Al3CuCo [P3m1]
functional: LDA
cell volume (Z = 1): 66.94 Å³

Zn2RaRbSb4 [P4mm]
functional: r2SCAN+rVV10
volume of the unit cell: 254.0 Å³
number of atoms in the cell: 8

Al3Pt2NiZr3 [P-62m]
functional: r2SCAN
unit cell volume (9 atoms): 154.2 Å³

Br [I4/m]
functional: rev-vdW-DF2
cell volume V (16 atoms): 568.2 Å³
volume per atom: 35.51 Å³

SnTi3Y4O14 [R-3m]
functional: r2SCAN
cell volume (hexagonal axes): 792.0 Å³
number of atoms in the cell: 66
volume per atom: 12.00 Å³

Ga3IrU2 [Pmma]
functional: PBE
unit cell volume (Z = 2): 221.0 Å³

Zr3MnAl3Si2 [P-62m]
functional: PBEsol
unit cell volume: 147.0 Å³
number of atoms in the cell: 9

In4Se3 [Pnnm]
functional: HSE06
unit cell volume (28 atoms): 808.1 Å³

ordered Mg0.75Hg0.25S0.75Te0.25 [Pmm2]
functional: HSE06
volume of the unit cell (8 atoms): 205.6 Å³
volume per atom: 25.70 Å³

PbNaCsS2 [C2/m]
functional: r2SCAN+rVV10
conventional cell volume (Z = 4): 667.2 Å³

Ti3NbSi2Ge2 [Pmmm]
functional: MACE-MPA-0 (machine-learned potential)
unit cell volume (8 atoms): 126.5 Å³

Na2GaI3 [Immm]
functional: LDA
unit-cell volume (12 atoms): 380.6 Å³
volume per atom: 31.71 Å³

PtMoNb2 [P4/mmm]
functional: PBEsol
unit cell volume: 65.44 Å³
number of formula units Z: 1

ordered MoVS0.5Te3.5 [P3m1]
functional: r2SCAN+D3(BJ)
cell volume: 294.0 Å³
number of atoms in the cell: 12

CuAgNa2Te2 [P-6m2]
functional: r2SCAN
cell volume V (6 atoms): 151.3 Å³
volume per atom: 25.22 Å³

LaCa4Se5 [I4/mmm]
functional: r2SCAN+rVV10
unit cell volume: 527.2 Å³
number of formula units Z: 2

ScPdAg [Fmm2]
functional: HSEsol
volume of the conventional unit cell (12 atoms): 206.8 Å³

Ga2Cu3Dy [P6/mmm]
functional: r2SCAN
unit cell volume (6 atoms): 94.62 Å³

RhCsSeS [R3m]
functional: r2SCAN
conventional cell volume (hexagonal axes, 12 atoms): 288.0 Å³

AlB2-type Ga2Ba
functional: HSE06
unit cell volume: 87.76 Å³
number of formula units Z: 1

B1 YN
functional: PBE
cell volume V (8 atoms): 118.0 Å³

MgLaPtGe2 [I-4m2]
functional: HSE06
cell volume V: 199.3 Å³
number of formula units Z: 2
volume per atom: 19.93 Å³

MgCaC3 [Pmn21]
functional: PBEsol
cell volume V: 143.6 Å³
number of atoms in the cell: 10

Ag [Im-3m]
functional: GFN1-xTB (tight binding)
volume of the conventional unit cell (2 atoms): 38.13 Å³